First-principles data

Compound & Symmetry & Functional & DOS at the Fermi level [per eV per atom] \\
\hline
ZrTl$_2$CsBr$_8$ & P2/m & r2SCAN+rVV10 & 0.045 \\
MgPt6Zn8 & R-3 & DFT (r2SCAN) & 0.35 \\